First-principles data

compound  symmetry  theory  bulk modulus [GPa]
Ti$_6$C$_3$ON$_2$  C2/m, no. 12  DFT-r2SCAN  268
URh6Sn  P4/mmm  DFT-r2SCAN  227
Al$_3$C  R$\bar{3}$m, no. 166  DFT-r2SCAN  123
Co$_4$Pd$_5$Ni  P2/m, no. 10  PET-OMat-S (machine-learned potential)  155
C10H20Br2GeS4  P2/c  r2SCAN+rVV10  12
ZnGa2Ge2O8  Cmce  DFT-r2SCAN  168
Ba$_2$Ru$_2$RhAuB$_4$  C222, no. 21  PET-OMat-S (machine-learned potential)  84
BaMg$_2$AuZn  I4mm, no. 107  DFT-r2SCAN  42